At the r2SCAN and r2SCAN+rVV10 level, BiAs₂S₄ [No. 1] (remark: signs depend on the cell's orientation) shows a Pockels coefficient (r22) of -12.3 pm/V, a Pockels coefficient (r33) of -10.9 pm/V, a Pockels coefficient (r42) of -9.82 pm/V, a Pockels coefficient (r51) of -9.65 pm/V, a Pockels coefficient (r11) of 8.43 pm/V and a Pockels coefficient (r43) of 6.37 pm/V.